LDA (VWN) run on Co1 Sb2 [I4/mcm, no. 140] finished: density of states within about 0.2 eV of the Fermi level = 0.856 states/eV per atom
PET-OMat-S (machine-learned potential) run on Ag1 Cu1 Rh1 Ta1 [F4̄3m, no. 216] finished: lowest optical phonon at the zone centre (negative if imaginary) = 115.6 cm⁻¹